Computed values

LDA predicts that B2 HfNi has a unit cell volume (Z = 1) of 29.96 Å³ and a volume per atom of 14.98 Å³. PBE gives zinc-blende GaP [F-43m] a unit cell volume (8 atoms) of 166.7 Å³.